Simulation summary

[r2SCAN with the coupling to phonons] HoPt₇Si₂ (#139): Sommerfeld coefficient γ in r2SCAN = 7.24 mJ/(mol K²)